First-principles data

TlAuLi₂ (F4̄3m); r2SCAN; real dielectric function ε1(633 nm): -14; ε2 at 633 nm: 5.0